1. ZnSiAsP (Cc), carriers: electrons: PBEsol, with the gap widened to HSE06's ion-clamped dielectric constant (E$_{g}$ increased to the HSE06 value) 10.2, static dielectric constant ε$_{0}$ with a scissor correction to the HSE06 gap 11.9
2. PtSnS (P213), carriers: both: PBEsol, with the gap widened to HSE06's ion-clamped dielectric constant (E$_{g}$ increased to the HSE06 value) 18.1, static dielectric constant ε$_{0}$ with a scissor correction to the HSE06 gap 25.7
3. MgAl2Te4 (I-4): PBEsol, with the gap widened to HSE06's ion-clamped dielectric constant (E$_{g}$ increased to the HSE06 value) 6.2, static dielectric constant ε$_{0}$ with a scissor correction to the HSE06 gap 8.7
4. LiNbO3-type ZnGeO$_{3}$, carriers: electrons: PBEsol, with the gap widened to HSE06's ion-clamped dielectric constant (E$_{g}$ increased to the HSE06 value) 4.2, static dielectric constant ε$_{0}$ with a scissor correction to the HSE06 gap 19.6